{"formula": "NiMoO4", "sg": "Cmcm", "case": "spins up-up-down-down", "xc": "Hartree-Fock", "calculated VBM–CBM gap [eV]": 13.25, "measured": "NiMoO4 (C2/m): optical gap = 2.81 eV (powder, UV-Vis diffuse reflectance)"}
{"formula": "SrPdSnSb", "sg": "Cmcm", "xc": "r2SCAN+rVV10", "n(Pd 4d) per atom summed over filled states": 9.4, "band center ε_4d − EF of occupied Pd states [eV]": -3.51, "n(Sn 5s) per atom summed over filled states": 1.5, "band center ε_5s − EF of occupied Sn states [eV]": -7.50, "n(Sn 5p) per atom summed over filled states": 2.9, "band center ε_5p − EF of occupied Sn states [eV]": -2.90}
{"formula": "SrGaBi₂", "sg": "P4/nmm", "xc": "r2SCAN+rVV10", "mean atomic volume [Å3/atom]": 30.3}
{"formula": "Rb₂TaNbO₆", "sg": "Imm2", "case": "sheared by +2.25% between the [010] and [100] axes", "xc": "WC", "remark": "doubtful", "orientationally averaged effective hole mass (harmonic average) [m_0]": 1.615}
{"formula": "LaAg10Zn2", "sg": "Fmmm", "xc": "r2SCAN", "worst-axis ρ0λ [×10⁻¹⁶ Ω m²]": 19.5}
{"formula": "YCrSeO₆", "sg": "P-31c", "xc": "HSE06", "maximum absolute local magnetic moment on Cr (atomic-sphere integration) [Bohr magnetons]": 2.41}
{"formula": "CsK2CuF6", "sg": "P21/c", "xc": "r2SCAN", "Bader partial charge averaged over Cs sites [e]": 0.93, "Bader partial charge averaged over K sites [e]": 0.90, "Bader partial charge averaged over Cu sites [e]": 1.75, "Bader partial charge averaged over F sites [e]": -0.74}
{"formula": "C₁₈H₁₄O₂S₂", "sg": "P-1", "xc": "LDA", "calculated Eg^dir [eV]": 1.074}
{"formula": "CeHf₇O₁₆", "sg": "P1", "xc": "r2SCAN", "lattice thermal conductivity along the most conductive direction at 300 K (r2SCAN) [W/mK]": 6.45}
{"formula": "La₂ReO₅", "sg": "I4/m", "xc": "r2SCAN", "rms vibrational amplitude of lanthanum in the c direction at 298 K [Å]": 0.072, "u_rms,⊥c(La, 298 K) [Å]": 0.071, "rms vibrational amplitude of rhenium in the c direction at 298 K [Å]": 0.054, "u_rms,⊥c(Re, 298 K) [Å]": 0.061, "rms vibrational amplitude of oxygen in the c direction at 298 K [Å]": 0.091, "u_rms,⊥c(O, 298 K) [Å]": 0.080}
{"formula": "Ti₂AuAg", "sg": "Pmma", "xc": "r2SCAN", "density of states within about 0.2 eV of the Fermi energy [states/eV per atom]": 0.523}
{"formula": "AlOF (aluminum oxyfluoride)", "sg": "P2₁/c", "xc": "r2SCAN", "energy above the convex hull [meV per atom]": 59, "atomization energy per atom [eV/atom]": 5.94, "ρ_calc [g cm⁻³]": 3.24}
{"formula": "cubic NdZn(110) deposited on cubic PbSe(110)", "xc": "r2SCAN+rVV10", "shortest interfacial contact distance [Å]": 2.45}
{"formula": "Sc₆Co₅Zn", "sg": "Immm", "xc": "r2SCAN", "density of electronic states at εF [per eV per atom]": 0.46}
{"formula": "IrPdPt", "sg": "C2/m", "xc": "r2SCAN", "imaginary part of the dielectric constant due to interband transitions at 3 eV": 13, "imaginary part of the dielectric constant due to interband transitions at 5 eV": 4.4}
{"formula": "TiVWCr", "sg": "F-43m", "xc": "r2SCAN", "density of electronic states at εF [per eV per atom]": 0.88}
{"formula": "rhombohedral Ba₂NF(10-14) deposited on cubic SrO(100)", "xc": "r2SCAN+rVV10", "ideal work of separation [J m-2]": 0.51, "shortest interfacial contact distance [Å]": 2.81, "interfacial dipole shift [eV]": 0.33}
{"formula": "SrRhF₅", "sg": "P2₁/c", "xc": "r2SCAN", "Bader partial charge averaged over Sr sites [e]": 1.76, "Bader partial charge averaged over Rh sites [e]": 1.68, "Bader partial charge averaged over F sites [e]": -0.69}
{"formula": "Mn₄Pt₄BiSb₃", "sg": "P-43m", "xc": "r2SCAN", "lowest zone-center optical phonon frequency (negative if imaginary) [cm-1]": 72.15}
{"formula": "C₁₀H₁₇NO₃", "sg": "P2₁", "xc": "r2SCAN+rVV10", "energy above the convex hull [meV per atom]": 148, "atomization energy per atom [eV/atom]": 4.49, "ρ_calc [g cm⁻³]": 1.35}
{"formula": "Ca3BiP", "sg": "Pmmn", "xc": "r2SCAN+rVV10", "energy above the convex hull [meV per atom]": 16, "atomization energy per atom [eV/atom]": 3.75, "ρ_calc [g cm⁻³]": 4.09, "SOC-corrected formation energy [eV/atom]": -1.197}
{"formula": "WZnSi", "sg": "Cmcm", "xc": "a learned potential, on a structure that the potential relaxed and DFT didn't", "equilibrium volume V0 from ML force field relaxation only (no DFT relaxation) [Å3/atom]": 14.17, "ΔEf with both energy and relaxation from an ML potential instead of DFT [eV/atom]": 0.081, "MLP-predicted formation energy with respect to competing phases for a structure relaxed by the MLP only, without DFT [meV per atom]": 231}
{"formula": "MnIr4CuGa2", "sg": "P4/mmm", "xc": "r2SCAN", "mean atomic volume [Å3/atom]": 13.6}
{"formula": "Y₂Ag₂TeSe₃", "sg": "Cm", "xc": "r2SCAN + spin-orbit coupling", "Seebeck coefficient at zero doping and 600 K with 1/τ(E) ∝ DOS(E) [uV/K]": 128, "Seebeck coefficient at zero doping and 900 K with 1/τ(E) ∝ DOS(E) [uV/K]": 91}